Q: What does r²SCAN give for CaSeO₃ [P2₁/c, #14]?
A: The volume is 14.2 Å³/atom.

Q: What does r²SCAN+rVV10 give for Pnma NiSi(001) on I4/mmm CaO2(001) (remark: this method failed a lab check: work of separation)?
A: The work per unit area to separate the interface into two free surfaces is 4.75 J/m^2.

Task: estimate the r²SCAN+rVV10 with HSE06 band edges result for Ba(110) on Sc2O3(110) (bixbyite structure).
Answer: Schottky barrier Φn 1.03 eV

Task: estimate the QSGW with the vertex result for Mg₂Sr₂As₂S [R3̄m, #166].
Answer: fundamental gap from vertex-corrected quasiparticle self-consistent GW 2.73 eV and minimum vertical gap Eg,dir at the vertex-corrected QSGW level 3.30 eV

Task: estimate the r²SCAN+rVV10 result for WSTe on HfSe2 (remark: unreliable, as it has next to no gap).
Answer: binding energy per unit area 16.4 meV/Å² and interlayer distance 3.68 Å

Q: What does PET-MAD give for IrMgO₄(010) surface [Cmmm, #65]?
A: The MLIP molecular adsorption energy of H₂O (MLIP-relaxed structures) is -0.73 eV.

Task: estimate the r²SCAN + spin-orbit coupling result for electron transport in ReBa₂LiN₄ [P2₁/m, #11].
Answer: S at carrier concentration 1e+18 cm⁻³ and T = 900 K -622 μV/K, S at carrier concentration 1e+19 cm⁻³ and T = 900 K -424 μV/K, S at carrier concentration 1e+20 cm⁻³ and T = 900 K -230 μV/K and S at carrier concentration 1e+21 cm⁻³ and T = 900 K -69 μV/K

Q: What does r²SCAN give for ZnNi₆Nb [P4/mmm, #123]?
A: The electronic density of states at the Fermi level N(EF) is 0.51 per eV per atom.

Task: estimate the HSE03 result for TlLuS₂ [R3̄m, #166].
Answer: theoretical min. direct gap 3.038 eV

Q: What does r²SCAN give for SrRu2C2 [Fddd]?
A: The absorptive part ε2 of the interband dielectric function averaged from 800 to 2500 nm is 20.

Task: estimate the HSEsol result for orthorhombic SnTi₃(110) surface (film 10.0 angstroms in thickness).
Answer: theoretical E_gap 0.00 eV

Task: estimate the r²SCAN result for Ga₃Ag₂Mg₂ [C2/m, #12].
Answer: hyperbolic spectral bandwidth Δ(ħω) 0.00 eV and absorptive part ε2 of the interband dielectric function averaged from 800 to 2500 nm 46

Q: What does r²SCAN give for GeTcO₄ [Cmmm, #65]?
A: The volume is 10.2 Å³/atom.

Task: estimate the r²SCAN result for Al₂GaSc₂ [Amm2, #38] (remark: metallic, and in good metals electrons carry most of the heat).
Answer: bulk modulus divided by modulus of rigidity 1.37, longitudinal speed of sound 6.68 km/s, transverse sound velocity 4.06 km/s, mean acoustic wave velocity 4.49 km/s, Debye characteristic temperature 506 K and lower limit of lattice thermal conductivity 1.2 W m⁻¹ K⁻¹

Task: estimate the HSE06 result for Na2MnBr6 [P21/c].
Answer: theoretical E_gap 1.07 eV

Task: estimate the r²SCAN result for PtBa₂O₃(110) surface [Immm, #71] (outermost layer Ba₂PtO₂, subsurface O and, on the other side, outermost layer O, subsurface Ba₂PtO₂).
Answer: γ_avg 0.72 J/m^2 and average tensile surface stress (τ11 + τ22)/2 1.0 N/m

Q: What does BEEF-vdW give for PbSn₂Si [P3m1, #156] (P = 3 GPa)?
A: The density of states within about 0.2 eV of the Fermi energy is 0.220 states/eV per atom.

Q: What does HSE12s+SOC give for W₂N [P6₃/mmc, #194]?
A: The theoretical E_gap is 0.00 eV.

Task: estimate the r²SCAN result for Y₄AsS₃ [Pm3̄m, #221].
Answer: unscreened plasma frequency 5.61 eV, Fermi-surface rms average of vF 8.41 ×10⁵ m/s and ρ·λ 13.4 ×10⁻¹⁶ Ω m²

Q: What does mBEEF give for Cu₅Pt₄ [I4/mmm, #139] (remark: doubtful: it includes the strain energy of another functional's geometry)?
A: The formation enthalpy is -0.11 eV per atom.

Q: What does r²SCAN+rVV10 give for Sn₀.₆₅Al₀.₂₆Mg₀.₀₉Ox glass (remark: a learned potential made the glass; this method failed its lab check; its conductivities tend to be low)?
A: The thermal conductivity (Allen-Feldman, 100 K) is 0.427 W m⁻¹ K⁻¹, the thermal conductivity (Allen-Feldman, 150 K) is 0.598 W m⁻¹ K⁻¹, the thermal conductivity (Allen-Feldman, 200 K) is 0.723 W m⁻¹ K⁻¹, the thermal conductivity (Allen-Feldman, 250 K) is 0.813 W m⁻¹ K⁻¹, the thermal conductivity (Allen-Feldman, 400 K) is 0.958 W m⁻¹ K⁻¹ and the thermal conductivity (Allen-Feldman, 500 K) is 1.00 W m⁻¹ K⁻¹.

Q: What does r²SCAN give for Co₂ZrHf [P4/mmm, #123]?
A: The bare intraband plasma frequency ħω_p is 4.74 eV, the lowest principal unscreened plasma frequency is 4.65 eV, the lowest volume plasmon energy Ep is 15.56 eV, the solar absorptivity of the opaque material is 50 %, the VLT (10 nm film) is 27 % and the hyperbolic spectral bandwidth Δ(ħω) is 0.00 eV.

Q: What does r²SCAN+rVV10 give for Ca₄Sr₂Sb₃F₂ [I4/mmm, #139]?
A: The average QTAIM charge of Sr is 1.41 e, the average QTAIM charge of Ca is 1.39 e, the average QTAIM charge of Sb is -2.17 e and the average QTAIM charge of F is -0.92 e.

Q: What does r²SCAN give for FeZr₃B₇ [Cmcm, #63]?
A: The formation enthalpy is -0.84 eV per atom.